Computed values

MnFe2Ge (space group R-3m, #166) | SevenNet-0 (machine-learned potential) | volume of the unit cell (hexagonal axes, 12 atoms): 139.1 Å³ | volume per atom: 11.59 Å³
BiCu3O4 (space group P21/m, #11) | r²SCAN+rVV10 | unit cell volume (Z = 2): 196.2 Å³
CuAlBr4 (space group C2, #5) | r2SCAN | conventional cell volume (12 atoms): 353.8 Å³
In2GaAlS6 (space group Cm, #8) | PBEsol | cell volume V: 435.9 Å³ | number of atoms in the cell: 20
fluorite-type CoSi2 (space group Fm-3m) | PET-MAD-S 1.6 (machine-learned potential) | volume of the conventional unit cell (12 atoms): 149.7 Å³ | volume per atom: 12.47 Å³
CaPbBi2Mn4Al2O16 (space group Pm, #6) | r²SCAN+U+rVV10 | conventional cell volume: 314.1 Å³ | number of formula units Z: 1
CaAg2F8 (space group I422, #97) | r2SCAN | unit cell volume (Z = 2): 319.7 Å³
Nb2MoPt (space group Fm-3m) | AM05 | unit cell volume (16 atoms): 261.1 Å³
In4BSb5 (space group R-3m, #166) | HSE06 | volume of the conventional unit cell (hexagonal axes, 30 atoms): 763.8 Å³ | volume per atom: 25.46 Å³
GeSi2 (space group Imma, #74) | GFN1-xTB (tight binding) | cell volume V: 272.4 Å³ | number of atoms in the cell: 12
NaKSeO4 (space group I-4) | SevenNet-l3i5 (machine-learned potential) | cell volume: 298.8 Å³ | number of formula units Z: 2
body-centered cubic Ag | AM05 | conventional cell volume: 33.50 Å³ | number of atoms in the cell: 2 | volume per atom: 16.75 Å³
Nb2VNi (space group Ama2, #40) | SevenNet-0 (machine-learned potential) | unit cell volume (Z = 4): 245.7 Å³ | volume per atom: 15.36 Å³
Ba2NiPtO6 (space group P3m1) | PBEsol | conventional cell volume (10 atoms): 140.7 Å³
LuMg2La (space group Fm-3m) | SOGGA | unit-cell volume (Z = 4): 435.5 Å³
NaZnSb (space group P4/nmm, #129) | PBEsol | conventional cell volume: 142.9 Å³ | number of formula units Z: 2
VRhPtZn (space group P4mm, #99) | r2SCAN | unit-cell volume: 55.40 Å³ | number of formula units Z: 1
Pt2Ni3Cu5 (space group C2/m, #12) | EAM (force field) | cell volume (Z = 2): 231.2 Å³ | volume per atom: 11.56 Å³
Na3Bi3PaTe8 (space group R-3m, #166) | r²SCAN+rVV10 | volume of the unit cell (hexagonal axes): 1540 Å³ | number of formula units Z: 3
B2 RuSi | r2SCAN | cell volume V: 24.72 Å³ | number of atoms in the cell: 2 | volume per atom: 12.36 Å³
Cu3Au-type Pt3Mg | PBEsol | volume of the unit cell (Z = 1): 59.76 Å³
CaLaAu4 (space group Imm2, #44) | r²SCAN+SOC | volume of the unit cell (12 atoms): 275.8 Å³ | volume per atom: 22.99 Å³
BiCl3 (space group Pmmn, #59) | optPBE-vdW | unit cell volume (8 atoms): 237.1 Å³ | volume per atom: 29.64 Å³
HgZn3Se4 (space group P3m1, #156) | PBEsol | unit cell volume (8 atoms): 191.3 Å³